Computed values

We ran r²SCAN with HSE06 band edges on an Al vacancy (VAl) in tetragonal AlZn2CuS4 (No. 121) and found that its no. of unpaired electrons for defect charge +2 is 1, its no. of unpaired electrons for defect charge +1 is 0.00, its no. of unpaired electrons for defect charge 0 is 1, its no. of unpaired electrons for defect charge -1 is 2, its no. of unpaired electrons for defect charge -2 is 1 and its no. of unpaired electrons for defect charge -3 is 0.00.
We ran r²SCAN+rVV10 shifted to the HSE06 gap on monoclinic aluminum monoselenide (No. 12) and found that its calculated energy difference ΔE (absorption onset minus band gap) is 1.33 eV, its direct absorption edge (α = 10 μm⁻¹) is 3.59 eV, its 589 nm absorption coefficient due to k-conserving transitions is 0.00 per μm and its η_max of an ideal 0.5 μm thick solar cell (direct transitions only) is 1.5 %.
We ran r²SCAN+U+rVV10 on dittmarite-type NH4NiPO4·H2O (remark: without LO-TO splitting) and found that its top zone-centre optical mode is 3559 cm-1.
We ran r²SCAN shifted to the HSE06 gap on monoclinic Pd2SrF8 (No. 12) and found that its n(589 nm) for E ⊥ bc is 1.72, its refractive index along the b axis at 589 nm is 1.77 and its nc(589 nm) is 2.44.
When tetragonal PtPdBaAs2 (No. 139) is calculated with r²SCAN, the imaginary part of the dielectric constant due to interband transitions at 0.5 eV is 30, the imaginary part of the dielectric constant due to interband transitions at 0.75 eV is 25, the imaginary part of the dielectric constant due to interband transitions at 1 eV is 21, the imaginary part of the dielectric constant due to interband transitions at 1.25 eV is 21, the imaginary part of the dielectric constant due to interband transitions at 1.5 eV is 17 and the imaginary part of the dielectric constant due to interband transitions at 2 eV is 13.
We ran r²SCAN on monoclinic PtCuAgO4 (No. 12) (at 300 K) and found that its single-grain lattice thermal conductivity κl (a axis, 100 nm grain) is 3.1 W m⁻¹ K⁻¹, its κL along b in a single 100 nm grain is 6.3 W m⁻¹ K⁻¹ and its lattice contribution to the thermal conductivity along c within one grain of size 100 nm is 2.9 W m⁻¹ K⁻¹.
When trigonal CeCaNaF6 (No. 143) is calculated with r²SCAN+U, the n(Ce 5d) per atom summed over filled states is 0.9, the occupied Ce 5d band centre relative to the VBM is -6.38 eV, the n(Ce 4f) per atom summed over filled states is 1.2, the occupied Ce 4f band centre relative to the VBM is -0.34 eV, the n(F 2p) per atom summed over filled states is 5.6 and the occupied F 2p band centre relative to the VBM is -5.49 eV.
We ran GGA-PBEsol on cubic Ru4CrTa3 (No. 229) (on the lattice of V3CrRu4) and found that its average nearest-neighbor distance ⟨dNN⟩ is 2.571 Å and its average Ta-site bond length (8 nearest neighbors) is 2.571 Å.